DFT results

Task: estimate the r²SCAN+U+rVV10 shifted to the HSE06 gap result for Rb$_{2}$NaVI$_{6}$ (space group C2/m).
Answer: calculated onset above band gap 0.10 eV, onset of direct absorption at 10 per μm 2.87 eV, direct absorption at 589 nm 4.9 per μm and efficiency of an ideal solar cell 0.5 μm thick by direct absorption 21.7 %

Q: What does r²SCAN shifted to the HSE06 gap give for RbY2Cu3S5 (space group Cmcm)?
A: The calculated onset above band gap is 0.30 eV, the onset of direct absorption at 10 per μm is 3.06 eV, the direct absorption at 589 nm is 0.00 per μm and the efficiency of an ideal solar cell 0.5 μm thick by direct absorption is 8.4 %.